{"compound": "ZnRh₄Ca₂Sb₃", "space_group": "P4̄m2, tetragonal", "method": "DFT-r2SCAN", "calculated E_gap with SO coupling [eV]": 0.00}